| crystal | space group | method | result |
|---|---|---|---|
| AlBP2 | R3m | DFT-PBEsol | volume of the unit cell (hexagonal axes, Z = 3) 190.0 Å³ |
| CsNa2MnO4 | I-42m | r²SCAN+U | volume of the conventional unit cell 264.0 Å³; number of atoms in the cell 16 |
| Nb4P3N | P-6m2 | r²SCAN+rVV10 | unit cell volume 234.4 Å³; number of atoms in the cell 16; volume per atom 14.65 Å³ |
| Na4Al3Si3O12Cl | P-43n | DFT-r2SCAN | cell volume V (46 atoms) 697.4 Å³ |
| Y4In4AlGaN10 | Pm | PET-MAD-S 1.6 (machine-learned potential) | volume of the conventional unit cell 254.2 Å³; number of formula units Z 1 |
| BiB3O6 | C2 | r²SCAN+rVV10 | conventional cell volume 216.8 Å³; number of formula units Z 2 |
| CuBe2GaTe4 | I-4 | r²SCAN+rVV10 | conventional cell volume 392.2 Å³; number of atoms in the cell 16 |
| TiW3 | Immm | DFT-PBEsol | conventional cell volume 124.4 Å³; number of formula units Z 2 |
| Rb3PSe4 | I-43m | vdW-DF2 | unit cell volume 588.3 Å³; number of formula units Z 2 |
| TiRe4Si | Cmmm | DFT-r2SCAN | unit-cell volume (12 atoms) 169.6 Å³; volume per atom 14.13 Å³ |
| Sc2ZnGa | Fm-3m | DFT-PBEsol | cell volume V (Z = 4) 287.8 Å³; volume per atom 17.99 Å³ |
| Ca4Rh5P5 | Cmcm | r²SCAN+rVV10 | unit cell volume (56 atoms) 986.7 Å³; volume per atom 17.62 Å³ |
| ZrOSe | P4/nmm | PET-OMAD-S (machine-learned potential) | volume of the conventional unit cell (Z = 2) 87.67 Å³; volume per atom 14.61 Å³ |
| Ta2Mo4CrWN4 | I4mm | DFT-HSE06 | volume of the conventional unit cell 286.0 Å³; number of formula units Z 2 |
| YPdAs | P63mc | TPSS | unit cell volume (Z = 2) 119.0 Å³ |
| AlVO4 | F-43m | SCAN+rVV10 | unit cell volume (Z = 4) 501.0 Å³; volume per atom 20.87 Å³ |
| Zr4FeAg | P4/mcc | PET-OMat-S (machine-learned potential) | cell volume 242.4 Å³; number of atoms in the cell 12 |
| Tl2UI4Br2 | C2/m | r²SCAN+U | cell volume V 760.7 Å³; number of formula units Z 2 |
| Y2ZrZn | P4mm | MACE-MPA-0 (machine-learned potential) | unit cell volume (Z = 1) 101.4 Å³; volume per atom 25.34 Å³ |
| chalcopyrite ZnSnSb2 | - | DFT-r2SCAN | unit-cell volume (Z = 4) 505.8 Å³ |
| NbSn2S4Se2 | P3m1 | BEEF-vdW | cell volume V 228.2 Å³; number of formula units Z 1; volume per atom 25.35 Å³ |
| Lu2GeS4 | C2/m | r²SCAN+rVV10 | volume of the conventional unit cell (Z = 2) 321.9 Å³; volume per atom 22.99 Å³ |
| C13H9BrOS | P21 | r²SCAN+rVV10 | volume of the unit cell (Z = 2) 553.5 Å³; volume per atom 11.07 Å³ |
| NiCu2ZnSb2 | Pmm2 | DFT-r2SCAN | unit cell volume 98.52 Å³; number of formula units Z 1; volume per atom 16.42 Å³ |